DFT results

With MACE-MPA-0+D3(BJ) (machine-learned potential), we obtain for RbAgCdSe2 (I-4m2, no. 119) an elastic constant C44 of 10.32 GPa, a highest zone-center phonon frequency of the computed cell of 147.3 cm^-1, a Voigt-Reuss-Hill Poisson ratio ν_VRH of 0.292, a vL (polycrystal) of 2.753 km s⁻¹, a transverse sound velocity vt of the polycrystalline aggregate of 1.493 km s⁻¹ and a Debye temperature ΘD from the average sound velocity of 165.2 K.